DFT results

| formula | space group | functional | remark | result |
|---|---|---|---|---|
| Ba$_2$OHI | C2/m, monoclinic | DFT-PBEsol | doubtful: it relaxed to a cell whose proportions differ from the given one's by over 8% | cell volume (20 atoms) 556.3 Å³; volume per atom 27.82 Å³ |
| PdPt3 | Pm-3m | DFT-PBE | - | cell volume V (Z = 1) 62.02 Å³ |
| FeS | P6$_3$/mmc, hexagonal | PET-OMat-S (machine-learned potential) | - | unit-cell volume (Z = 2) 48.89 Å³; volume per atom 12.22 Å³ |
| GeC | P6$_3$/mmc, hexagonal | rev-vdW-DF2 | - | unit cell volume 64.26 Å³; number of formula units Z 2 |
| Pt2Si | Fm-3m | DFT-r2SCAN | - | unit-cell volume 185.1 Å³; number of atoms in the cell 12 |
| cubic Laves phase GdAl$_2$ | - | MACE-MPA-0 (machine-learned potential) | - | unit-cell volume 495.2 Å³; number of formula units Z 8 |
| Nb$_3$Rh$_2$Pt | P4/mmm, tetragonal | DFT-HSE06 | - | unit cell volume 93.57 Å³; number of atoms in the cell 6 |
| NaInS2 | I-42d | DFT-PBEsol | - | volume of the conventional unit cell 418.8 Å³; number of atoms in the cell 16 |
| CaSn(AsO$_4$)$_2$ | C2/c, monoclinic | DFT-r2SCAN | - | cell volume V (Z = 4) 650.9 Å³ |
| SrMgGa$_4$ | P6/mmm, hexagonal | DFT-PBEsol | - | unit cell volume (Z = 1) 125.1 Å³; volume per atom 20.85 Å³ |
| BaSrGa$_2$Se$_5$ | P6$_3$/m, hexagonal | DFT-r2SCAN | - | volume of the unit cell (Z = 2) 541.6 Å³ |
| MgPbSn$_2$Te$_4$ | P2/m, monoclinic | SCAN | - | unit cell volume 250.3 Å³; number of atoms in the cell 8 |
| HfZr2NbN4 | Cmmm | DFT-PBEsol | - | conventional cell volume (16 atoms) 181.7 Å³ |
| Pt$_4$Cd$_3$Al | I4/mmm, tetragonal | MACE-MPA-0 (machine-learned potential) | - | unit cell volume 268.7 Å³; number of formula units Z 2; volume per atom 16.80 Å³ |
| K$_2$PtAs$_2$Se$_6$ | P$\bar{3}$, trigonal | r2SCAN+rVV10 | - | unit cell volume 293.3 Å³; number of atoms in the cell 11 |
| In2Ga2P2SbAs | P1 | PET-MAD-S 1.6 (machine-learned potential) | - | cell volume (16 atoms) 409.9 Å³ |
| Sc$_3$Fe | Cmcm, orthorhombic | DFT-r2SCAN | - | volume of the unit cell (16 atoms) 332.8 Å³ |
| ScInS3 | Cmc21 | r2SCAN+D3(BJ) | - | unit cell volume 464.7 Å³; number of atoms in the cell 20 |
| ErCu₄Zn | F-43m | DFT-PBEsol | - | unit cell volume 339.1 Å³; number of formula units Z 4; volume per atom 14.13 Å³ |
| BaCaSi$_4$ | C222$_1$, orthorhombic | DFT-PBEsol | - | volume of the unit cell 552.1 Å³; number of atoms in the cell 24 |
| NaLi$_2$AcP$_2$ | P$\bar{3}$m1, trigonal | DFT-PBEsol | - | cell volume V 118.6 Å³; number of formula units Z 1 |
| CdZnTe$_2$ | Pna2$_1$, orthorhombic | DFT-HSE06 | - | volume of the conventional unit cell 511.8 Å³; number of formula units Z 4 |
| GeS | R-3m | r2SCAN+rVV10 | - | cell volume V (hexagonal axes) 254.6 Å³; number of formula units Z 6 |
| SrBaZr$_2$O$_6$ | Amm2, orthorhombic | vdW-DF-cx | doubtful | unit cell volume 290.8 Å³; number of formula units Z 2; volume per atom 14.54 Å³ |
| Mg$_2$Hg$_4$S$_5$Se | P3m1, trigonal | DFT-PBE | - | volume of the unit cell (12 atoms) 315.6 Å³; volume per atom 26.30 Å³ |
| SiGeS$_4$ | I4$_1$/a, tetragonal | r2SCAN+D3(BJ) | - | cell volume (24 atoms) 515.9 Å³ |
| RbLiCuAs | P21/m | DFT-HSE06 | - | unit cell volume 207.5 Å³; number of formula units Z 2 |
| V$_2$AlC MAX phase | P6$_3$/mmc, hexagonal | BEEF-vdW | - | unit cell volume 96.02 Å³; number of formula units Z 2 |
| CsPdBr$_3$ | C2/m, monoclinic | PET-OMat-S (machine-learned potential) | - | conventional cell volume 813.0 Å³; number of atoms in the cell 20 |
| PbTaSe$_2$ | P$\bar{6}$m2, hexagonal | r2SCAN0 | - | volume of the unit cell (4 atoms) 96.20 Å³ |
| K$_2$TaNbSe$_6$ | Cm, monoclinic | r2SCAN+rVV10 | - | unit cell volume (20 atoms) 544.2 Å³ |
| Sr2NiCu | R3m | MACE-MPA-0 (machine-learned potential) | - | cell volume (hexagonal axes, Z = 3) 367.3 Å³; volume per atom 30.61 Å³ |